Calculated properties

1. Ga₂BP₃N₈ [No. 146]: r2SCAN cell volume (hexagonal axes) 1261 Å³, number of formula units Z 9
2. barium orthovanadate [No. 12]: HSE06 cell volume (Z = 2) 413.8 Å³
3. Co₂PtNiSi₂ [No. 115]: HSE06 cell volume 75.77 Å³, number of atoms in the cell 6
4. chromic fluoride [No. 167]: OFR2 cell volume (hexagonal axes) 273.8 Å³, number of atoms in the cell 24, volume per atom 11.41 Å³
5. Ba₂SrTeO₆ [No. 148]: r2SCAN cell volume (hexagonal axes, 30 atoms) 477.3 Å³
6. Mg₄CeNdSi₄ [No. 139]: HSE06 cell volume 419.4 Å³, number of atoms in the cell 20
7. NiAgZn₄ [No. 12]: r2SCAN cell volume (12 atoms) 164.3 Å³
8. Zr₃TiBi₂As₂ [No. 156]: PBEsol cell volume 173.1 Å³, number of formula units Z 1
9. LiVPtZn [No. 216]: PET-OMat-S (machine-learned potential) cell volume 217.1 Å³, number of atoms in the cell 16, volume per atom 13.57 Å³
10. Y₂Ga₃Al₃(BO₃)₈ [No. 1]: HSE06 cell volume 371.2 Å³, number of atoms in the cell 40, volume per atom 9.280 Å³
11. NaLuP2Se6 [P-31c]: r²SCAN+rVV10 cell volume 517.0 Å³, number of formula units Z 2
12. SnTe2 [Pnnm]: optPBE-vdW cell volume 226.1 Å³, number of atoms in the cell 6
13. Bi₂S₂Se [No. 160]: rev-vdW-DF2 cell volume (hexagonal axes) 404.4 Å³, number of formula units Z 3
14. ScInN2 [C2/m]: PET-OMat-S (machine-learned potential) cell volume 196.7 Å³, number of formula units Z 4
15. Hf2IrRhMn2Ga2 [P-4m2]: r2SCAN cell volume 126.3 Å³, number of atoms in the cell 8
16. bismuth orthotantalate [No. 36]: vdW-DF cell volume (Z = 4) 353.2 Å³
17. dilithium tetrafluoroberyllate [No. 63]: r²SCAN+rVV10 cell volume 365.7 Å³, number of atoms in the cell 28
18. SrGa2B2O7 [R32]: MACE-MPA-0 (machine-learned potential) cell volume (hexagonal axes, 36 atoms) 544.7 Å³
19. Ti₄SiC₂Sb [No. 187]: r2SCAN cell volume 111.0 Å³, number of atoms in the cell 8
20. MnCo₄Al₅ [No. 123]: r2SCAN cell volume 117.5 Å³, number of formula units Z 1, volume per atom 11.75 Å³
21. thorium ditelluride [No. 164]: PBEsol cell volume (3 atoms) 116.2 Å³
22. Bi₂MnO₄ [No. 135]: r²SCANh cell volume 471.8 Å³, number of atoms in the cell 28
23. Pb4SSeTe2 [Pmm2]: PET-MAD-S 1.6 (machine-learned potential) cell volume 253.5 Å³, number of atoms in the cell 8, volume per atom 31.69 Å³
24. Si₂GeN₄ [No. 11]: PBE cell volume (14 atoms) 158.2 Å³
25. Ba₃LaTe₄ [No. 65]: r²SCAN+rVV10 cell volume 642.1 Å³, number of formula units Z 2
26. Fe₂Pt₃ [No. 166]: SevenNet-0 (machine-learned potential) cell volume (hexagonal axes) 204.1 Å³, number of atoms in the cell 15
27. hcp scandium [No. 194]: r²SCAN+D4 cell volume 49.44 Å³, number of atoms in the cell 2
28. HgAg2I4 [I-42m]: PBEsol cell volume (14 atoms) 505.8 Å³
29. CaMg4PbGe2 [P4/mmm]: r2SCAN cell volume (8 atoms) 190.9 Å³
30. Yb₃LuCo₈ [No. 115]: PBEsol (remark: doubtful) cell volume 171.0 Å³, number of atoms in the cell 12, volume per atom 14.25 Å³
31. LaBiO₂ [No. 66]: r2SCAN cell volume (96 atoms) 2048 Å³
32. RbKAuSb [No. 40]: MACE-MPA-0 (machine-learned potential) cell volume (Z = 4) 589.3 Å³, volume per atom 36.83 Å³